Computed values

Task: estimate the r²SCAN+rVV10 with HSE06 band edges result for a bilayer with MoSi<sub>2</sub>N<sub>4</sub> on top of hafnium nitride chloride (remark: this method failed a lab check: barrier for holes).
Answer: hole barrier from the lower sheet into the upper -1.585 eV